DFT results

Within HSE06 with spin–orbit coupling, electrons in Li2In2SiS6 (space group Cc) is found to have a Seebeck coefficient at 300 K (doping 1e+18 per cm³) of -376 μV/K, a Seebeck coefficient at 300 K (doping 1e+19 per cm³) of -188 μV/K and a Seebeck coefficient at 300 K (doping 1e+20 per cm³) of -58 μV/K.
Within HSE, valence-band holes in DyIS (space group No. 59) is found to have a Seebeck coefficient at 300 K (doping 1e+18 per cm³) of 576 μV/K, a Seebeck coefficient at 300 K (doping 1e+19 per cm³) of 378 μV/K, a Seebeck coefficient at 300 K (doping 1e+20 per cm³) of 192 μV/K and a Seebeck coefficient at 300 K (doping 1e+21 per cm³) of 56 μV/K.
Conduction electrons in AsLa3S6 (space group No. 36) was studied in HSE06 with spin–orbit coupling, where its Seebeck coefficient at 300 K (doping 1e+18 per cm³) equals -615 μV/K, its Seebeck coefficient at 300 K (doping 1e+19 per cm³) equals -418 μV/K, its Seebeck coefficient at 300 K (doping 1e+20 per cm³) equals -227 μV/K and its Seebeck coefficient at 300 K (doping 1e+21 per cm³) equals -64 μV/K.
Electrons in tetragonal LaOCl (space group P4/nmm) was studied in HSE06 with spin–orbit coupling, where its Seebeck coefficient at 300 K (doping 1e+18 per cm³) equals -425 μV/K, its Seebeck coefficient at 300 K (doping 1e+19 per cm³) equals -233 μV/K and its Seebeck coefficient at 300 K (doping 1e+20 per cm³) equals -82 μV/K.
Within r2SCAN with spin–orbit coupling, valence-band holes in CuC2NH2Br (space group No. 2) (remark: The undoped crystal's own electrons and holes change the coefficient by 10 μV/K or more up to 10¹⁹ per cm³ at 900 K, and the second set's often at heavier doping and lower temperature too. Those values hang on the gap, and on giving electrons and holes the same relaxation time. r2SCAN usually makes a gap too narrow. HSE06 gives these bands a gap of 2.04 eV) is found to have a Seebeck coefficient at 300 K (doping 1e+18 per cm³) of 736 μV/K, a Seebeck coefficient at 300 K (doping 1e+19 per cm³) of 538 μV/K, a Seebeck coefficient at 300 K (doping 1e+20 per cm³) of 340 μV/K and a Seebeck coefficient at 300 K (doping 1e+21 per cm³) of 149 μV/K.
Within HSE06 with spin–orbit coupling, holes in Sr(HSeO3)2 (space group P-1) is found to have a Seebeck coefficient at 300 K (doping 1e+18 per cm³) of 627 μV/K, a Seebeck coefficient at 300 K (doping 1e+19 per cm³) of 430 μV/K, a Seebeck coefficient at 300 K (doping 1e+20 per cm³) of 237 μV/K and a Seebeck coefficient at 300 K (doping 1e+21 per cm³) of 81 μV/K.
Electrons in Cu2Ga2TeS3 (space group C2) was studied in HSE06 with spin–orbit coupling, where its Seebeck coefficient at 300 K (doping 1e+18 per cm³) equals -274 μV/K, its Seebeck coefficient at 300 K (doping 1e+19 per cm³) equals -108 μV/K and its Seebeck coefficient at 300 K (doping 1e+20 per cm³) equals -30 μV/K.
Conduction electrons in H5PdRb3 (space group No. 127) was studied in HSE06 with spin–orbit coupling, where its Seebeck coefficient at 300 K (doping 1e+18 per cm³) equals -644 μV/K, its Seebeck coefficient at 300 K (doping 1e+19 per cm³) equals -446 μV/K, its Seebeck coefficient at 300 K (doping 1e+20 per cm³) equals -253 μV/K and its Seebeck coefficient at 300 K (doping 1e+21 per cm³) equals -94 μV/K.
Within r2SCAN with spin–orbit coupling, conduction electrons in Li14N6O3P2 (space group No. 147) is found to have a Seebeck coefficient at 300 K (doping 1e+18 per cm³) of -442 μV/K, a Seebeck coefficient at 300 K (doping 1e+19 per cm³) of -250 μV/K, a Seebeck coefficient at 300 K (doping 1e+20 per cm³) of -109 μV/K and a Seebeck coefficient at 300 K (doping 1e+21 per cm³) of -62 μV/K.
Valence-band holes in O8Sr3Ta2 (space group No. 166) was studied in HSE06 with spin–orbit coupling, where its Seebeck coefficient at 300 K (doping 1e+18 per cm³) equals 771 μV/K, its Seebeck coefficient at 300 K (doping 1e+19 per cm³) equals 572 μV/K, its Seebeck coefficient at 300 K (doping 1e+20 per cm³) equals 374 μV/K and its Seebeck coefficient at 300 K (doping 1e+21 per cm³) equals 177 μV/K.
Valence-band holes in AgAlCaF6 (space group No. 163) was studied in HSE06 with spin–orbit coupling (remark: The holes are so heavy that they may hop rather than move in bands, which the calculation assumes), where its Seebeck coefficient at 300 K (doping 1e+18 per cm³) equals 807 μV/K, its Seebeck coefficient at 300 K (doping 1e+19 per cm³) equals 608 μV/K, its Seebeck coefficient at 300 K (doping 1e+20 per cm³) equals 410 μV/K and its Seebeck coefficient at 300 K (doping 1e+21 per cm³) equals 211 μV/K.
Within r2SCAN with spin–orbit coupling, electrons in MgCdTe2 (space group Pmc21) is found to have a Seebeck coefficient at 300 K (doping 1e+18 per cm³) of -263 μV/K, a Seebeck coefficient at 300 K (doping 1e+19 per cm³) of -100 μV/K and a Seebeck coefficient at 300 K (doping 1e+20 per cm³) of -26 μV/K.
Within HSE06 with spin–orbit coupling, conduction electrons in tetragonal hafnium oxide is found to have a Seebeck coefficient at 300 K (doping 1e+18 per cm³) of -505 μV/K, a Seebeck coefficient at 300 K (doping 1e+19 per cm³) of -312 μV/K, a Seebeck coefficient at 300 K (doping 1e+20 per cm³) of -148 μV/K and a Seebeck coefficient at 300 K (doping 1e+21 per cm³) of -45 μV/K.
Within HSE06 with spin–orbit coupling, electrons in NaInCr2O8·2H2O (space group C2/m) is found to have a Seebeck coefficient at 300 K (doping 1e+18 per cm³) of -748 μV/K, a Seebeck coefficient at 300 K (doping 1e+19 per cm³) of -549 μV/K, a Seebeck coefficient at 300 K (doping 1e+20 per cm³) of -352 μV/K and a Seebeck coefficient at 300 K (doping 1e+21 per cm³) of -160 μV/K.
Electrons in PbAl2S4 (space group Cccm) was studied in r2SCAN with spin–orbit coupling, where its Seebeck coefficient at 300 K (doping 1e+18 per cm³) equals -537 μV/K, its Seebeck coefficient at 300 K (doping 1e+19 per cm³) equals -339 μV/K, its Seebeck coefficient at 300 K (doping 1e+20 per cm³) equals -152 μV/K and its Seebeck coefficient at 300 K (doping 1e+21 per cm³) equals -38 μV/K.
Valence-band holes in silver nitrite (AgNO2) (space group No. 44) was studied in r2SCAN with spin–orbit coupling (remark: The undoped crystal's own electrons and holes change the coefficient by 10 μV/K or more up to 10¹⁸ per cm³ at 900 K, and the second set's often at heavier doping and lower temperature too. Those values hang on the gap, and on giving electrons and holes the same relaxation time. r2SCAN usually makes a gap too narrow. HSE06 gives these bands a gap of 2.65 eV), where its Seebeck coefficient at 300 K (doping 1e+18 per cm³) equals 646 μV/K, its Seebeck coefficient at 300 K (doping 1e+19 per cm³) equals 448 μV/K, its Seebeck coefficient at 300 K (doping 1e+20 per cm³) equals 256 μV/K and its Seebeck coefficient at 300 K (doping 1e+21 per cm³) equals 106 μV/K.
Valence-band holes in wurtzite-stannite Cu2GeHgS4 (space group No. 31) was studied in r2SCAN with spin–orbit coupling (remark: The undoped crystal's own electrons and holes change the coefficient by 10 μV/K or more up to 10¹⁹ per cm³ at 600 K and up to 10²⁰ at 900 K, and the second set's often at heavier doping and lower temperature too. Those values, of which some even have their sign reversed, hang on the gap, and on giving electrons and holes the same relaxation time. r2SCAN usually makes a gap too narrow. HSE06 gives these bands a gap of 1.18 eV), where its Seebeck coefficient at 300 K (doping 1e+18 per cm³) equals 533 μV/K, its Seebeck coefficient at 300 K (doping 1e+19 per cm³) equals 341 μV/K, its Seebeck coefficient at 300 K (doping 1e+20 per cm³) equals 180 μV/K and its Seebeck coefficient at 300 K (doping 1e+21 per cm³) equals 74 μV/K.
Within r2SCAN with spin–orbit coupling, valence-band holes in fergusonite lutetium tantalate (space group No. 15) is found to have a Seebeck coefficient at 300 K (doping 1e+18 per cm³) of 650 μV/K, a Seebeck coefficient at 300 K (doping 1e+19 per cm³) of 452 μV/K, a Seebeck coefficient at 300 K (doping 1e+20 per cm³) of 259 μV/K and a Seebeck coefficient at 300 K (doping 1e+21 per cm³) of 98 μV/K.
Within HSE06 with spin–orbit coupling, conduction electrons in Bi2Cu2O2STe (space group No. 99) is found to have a Seebeck coefficient at 300 K (doping 1e+18 per cm³) of -374 μV/K, a Seebeck coefficient at 300 K (doping 1e+19 per cm³) of -209 μV/K and a Seebeck coefficient at 300 K (doping 1e+20 per cm³) of -72 μV/K.
Within r2SCAN with spin–orbit coupling, conduction electrons in HoInMg (space group No. 189) (remark: The undoped crystal's own electrons and holes change the coefficient by 10 μV/K or more up to 10²¹ per cm³ at 300 K, up to 10²¹ at 600 K and up to 10²¹ at 900 K, and the second set's often at heavier doping and lower temperature too. Those values hang on the overlap, and on giving electrons and holes the same relaxation time. r2SCAN can close a real gap. In the DFT code and without spin-orbit coupling, HSE06 gives these bands no gap) is found to have a Seebeck coefficient at 300 K (doping 1e+18 per cm³) of -14 μV/K, a Seebeck coefficient at 300 K (doping 1e+19 per cm³) of -14 μV/K, a Seebeck coefficient at 300 K (doping 1e+20 per cm³) of -14 μV/K and a Seebeck coefficient at 300 K (doping 1e+21 per cm³) of -15 μV/K.
Holes in Sr3Mg2Cu2Sb4 (space group P-3m1) was studied in HSE06 with spin–orbit coupling, where its Seebeck coefficient at 300 K (doping 1e+18 per cm³) equals 310 μV/K, its Seebeck coefficient at 300 K (doping 1e+19 per cm³) equals 136 μV/K and its Seebeck coefficient at 300 K (doping 1e+20 per cm³) equals 33 μV/K.
Conduction electrons in strontium magnesium fluoride (SrMgF4) (space group No. 63) was studied in r2SCAN with spin–orbit coupling, where its Seebeck coefficient at 300 K (doping 1e+18 per cm³) equals -424 μV/K, its Seebeck coefficient at 300 K (doping 1e+19 per cm³) equals -232 μV/K and its Seebeck coefficient at 300 K (doping 1e+20 per cm³) equals -79 μV/K.
Conduction electrons in chalcopyrite lithium indium diselenide was studied in r2SCAN with spin–orbit coupling, where its Seebeck coefficient at 300 K (doping 1e+18 per cm³) equals -317 μV/K, its Seebeck coefficient at 300 K (doping 1e+19 per cm³) equals -139 μV/K and its Seebeck coefficient at 300 K (doping 1e+20 per cm³) equals -39 μV/K.
Valence-band holes in thallium(I) oxalate (Tl2C2O4) (space group No. 14) was studied in HSE06 with spin–orbit coupling, where its Seebeck coefficient at 300 K (doping 1e+18 per cm³) equals 600 μV/K, its Seebeck coefficient at 300 K (doping 1e+19 per cm³) equals 403 μV/K, its Seebeck coefficient at 300 K (doping 1e+20 per cm³) equals 222 μV/K and its Seebeck coefficient at 300 K (doping 1e+21 per cm³) equals 95 μV/K.